Simulation summary

Ca3 La3 Pd4 in C2, neutral La-site vacancy (site 1 of 2), pure-element reservoirs, 30-atom supercell
functional: r2SCAN+SOC
remark: doubtful: it includes the strain energy of another functional's geometry
ΔE_f: 2.4 eV

C12H10Cl3P in C2/c
functional: r2SCAN+rVV10
m_e*: 7.80 m0

B2 Ir5 Y2 in R-3m
functional: r2SCAN meta-GGA
NN Ir–B separation: 2.15 Å
nearest-neighbour spacing d(Ir–Ir): 2.68 Å
NN Y–Ir separation: 3.09 Å

Ga2 S4 Sr1(023) in Cccm, top layer a half layer of Ga2S2, then S, from the bulk band edges
functional: r2SCAN meta-GGA
surface electron affinity χ: 3.2 eV